Calculated properties

formula & symmetry & system & method & remark & result \\
\hline
Ag2 Hg1 S2 Sn1 Te2 & C2, monoclinic & small hole polaron & r2SCAN+rVV10 & no self-trapped carrier was found & polaron binding energy 0.00 eV \\
Ba2 Sb2 Zn1 & Cmc2₁, orthorhombic & - & r2SCAN+rVV10 & - & high-frequency edge of the phonon DOS 163 cm-1; highest Γ-point LO phonon wavenumber 163 cm-1; average phonon frequency 94 cm-1; Debye temperature ΘD based on the mean phonon frequency ⟨ω⟩ 180 K; widest gap in the phonon density of states 0 cm-1; vibrational zero-point energy 17.5 meV/atom \\